With r2SCAN+rVV10, we obtain for Na₆GeI₈ (space group No. 225) a conduction-band effective mass of 0.55 m_e.